Simulation summary

| Crystal | Space group | Method | Mean layer spacing [Å] |
|---|---|---|---|
| Zr3TaSe7Te | Cm, #8 | r2SCAN+D3(BJ) | 6.325 |